Calculated properties

Co2 Fe3 Ni2 W1 (Cmm2) was studied in PBEsol (remark: another spin order may be lower), where its net magnetic moment equals 7.77 μB per formula unit.
Within PBEsol, Pd1 Ru1 Si1 (P-62m) is found to have a net magnetic moment of 0.24 μB per formula unit.
B2 Cs1 O6 Ta1 (Pmn2_1) was studied in r2SCAN+rVV10, where its net magnetic moment equals 0.00 μB per formula unit.
P2 S1 Si2 (Cmc2_1) was studied in r2SCAN+rVV10, where its net magnetic moment equals 0.00 μB per formula unit.
N1 Sc1 Zr2 (P6_3/mmc) was studied in r²SCAN, where its net magnetic moment equals 0.00 μB per formula unit.
Within r2SCAN+rVV10, O7 Ru2 V1 (P2_1/c) is found to have a net magnetic moment of 0.00 μB per formula unit.
Within PBEsol, C7 Nb2 Sc5 (Cmmm) (remark: the magnetic order is undecided) is found to have a net magnetic moment of 1.33 μB per formula unit.
Within r²SCAN, F6 Mg1 V2 (C2/m) is found to have a net magnetic moment of 0.00 μB per formula unit.
Na2 O6 Si2 Zn1 (Fdd2) was studied in r²SCAN, where its net magnetic moment equals 0.00 μB per formula unit.
Within r2SCAN+rVV10, Cr1 Cu1 S3 Sn1 (Pnma) (remark: the magnetic order is undecided) is found to have a net magnetic moment of 3.0 μB per formula unit.
Within r²SCAN, URe2 (Cmcm) is found to have a net magnetic moment of 1.63 μB per formula unit.
Within r²SCAN, Cu6 Mo1 O8 (Pm-3) (remark: the magnetic order is undecided) is found to have a net magnetic moment of 0.00 μB per formula unit.